DFT results

Ba3Mo2O18P4 in P-1, #2 by HSE06 -> magnitude of the largest Mo magnetic moment within atomic spheres 0.43 μ_B
AgAuF8Pd2 in P-1, #2 by HSE06 -> magnitude of the largest Au magnetic moment within atomic spheres 0.60 μ_B, magnitude of the largest Ag magnetic moment within atomic spheres 0.56 μ_B